| crystal | space group | functional | density of states at the Fermi level [per eV per atom] |
|---|---|---|---|
| CoAl₃ | #136 | r2SCAN | 0.21 |
| AuSnGeTe₃ | #11 | r2SCAN+rVV10 | 0.34 |
| LaPtAg | #51 | r2SCAN | 0.61 |
| Hf₆PdIn₂ | #189 | r2SCAN | 0.71 |
| BaCuSi₃ | #107 | r2SCAN | 0.19 |
| Sc₆AgGa₅ | #65 | r2SCAN | 0.52 |
| Au₃Zn₁₃ | #38 | r2SCAN | 0.32 |
| CsPdPu2S4 | Cmcm | r2SCAN | 0.55 |
| Ni₂GaSe₂S | #9 | r2SCAN | 0.096 |
| Ta₃InB₂ | #194 | r2SCAN | 0.31 |
| La3TiAs5 | P63/mcm | r2SCAN | 0.23 |
| Ti2Fe2Ru2GaAl | P-4m2 | r2SCAN | 0.28 |
| La₃Ge₅ | #63 | r2SCAN | 0.65 |
| SrGa₂Al₆ | #123 | r2SCAN | 0.37 |
| La₂CuGa₄Al₃ | #115 | r2SCAN | 0.23 |
| Nb₄GeB | #124 | r2SCAN | 0.43 |
| Ni₃IrGe₂ | #26 | r2SCAN | 0.30 |
| La₂Ni₃Zn | #69 | r2SCAN | 0.95 |
| LuMn₂Ge₂ | #139 | r2SCAN | 0.62 |
| HfNbSb | Pmmn | r2SCAN | 0.37 |
| YbCo₃P₂ | #59 | r2SCAN | 0.65 |
| MoRh₂Pt | #38 | r2SCAN | 0.87 |
| Ta3W | R-3m | r2SCAN | 0.99 |
| Ba₂Au₃Zn₄Bi | #115 | r2SCAN | 0.39 |
| Nb2Zn3Ga3 | Pmmm | r2SCAN | 0.30 |
| MgTaPt6 | P4/mmm | r2SCAN | 0.48 |
| CuAgZnAl | #99 | r2SCAN | 0.19 |
| LaCu₂GaAl | #129 | r2SCAN | 0.65 |
| Zr₃Ti₂Ni₃ | #193 | r2SCAN | 1.02 |
| HfNiRhSn | #216 | r2SCAN | 0.61 |
| Dy₄Sb₃ | #220 | r2SCAN+rVV10 | 0.91 |
| CaAgAu₂ | #59 | r2SCAN | 0.28 |